First-principles data

[GGA-PBEsol] ScAuGe (space group P63mc): volume of the unit cell (6 atoms) = 109.2 Å³, volume per atom = 18.20 Å³
[PET-OMat-S+D3(BJ) (machine-learned potential)] InY3N4 (space group #166): volume of the unit cell (hexagonal axes, Z = 3) = 334.5 Å³
[AM05] CuDyGe (space group #186): volume of the unit cell (Z = 2) = 108.5 Å³, volume per atom = 18.09 Å³
[PBE+D3(BJ)] PbMgO2 (space group #99): volume of the unit cell (4 atoms) = 67.10 Å³
[GGA-PBEsol] TiO2 (space group P63/mmc): volume of the unit cell (12 atoms) = 290.4 Å³
[PET-MAD-S 1.6 (machine-learned potential)] Ga2NAs (space group #156): volume of the unit cell = 132.9 Å³, number of atoms in the cell = 8
[optB86b-vdW] FeOCl-type TiNI: volume of the unit cell (Z = 2) = 124.8 Å³
[r²SCAN] AlScLa2Se6 (space group #225): volume of the unit cell = 1002 Å³, number of formula units Z = 4
[r²SCANh] Na2Nb4O11 (space group R-3c): volume of the unit cell (hexagonal axes) = 1219 Å³, number of atoms in the cell = 102
[r²SCAN+rVV10] BiTl2CsF6 (space group #146): volume of the unit cell (hexagonal axes, 30 atoms) = 636.2 Å³
[r²SCAN] Th2N2BrF (space group #160): volume of the unit cell (hexagonal axes) = 358.2 Å³, number of formula units Z = 3, volume per atom = 19.90 Å³
[r²SCAN] Cu3Zr8N8S6 (space group R-3m): volume of the unit cell (hexagonal axes, 150 atoms) = 2211 Å³